Simulation summary

Q: What does DFT (r2SCAN) give for Ca4SnAs7 (Cm)?
A: The mean distance from Sn to its 12 nearest neighbours is 3.300 Å and the mean distance from As to its 12 nearest neighbours is 3.288 Å.